First-principles data

| Compound | Symmetry | Method | Remark | Result |
|---|---|---|---|---|
| TiNbO4 | I-4m2 | GGA-PBE | - | total spin moment 0.63 μB/formula unit |
| K2GaPb6 | P-3m1, no. 164 | r²SCAN | - | net magnetic moment 0.00 μB/formula unit |
| Eu2H3Br | P-3m1, no. 164 | r²SCAN | - | magnetic moment 14.00 μB per formula unit |
| LaSc2RuO6 | R3, no. 146 | HSE | another spin order may be lower | net moment per formula unit 1.0 μB |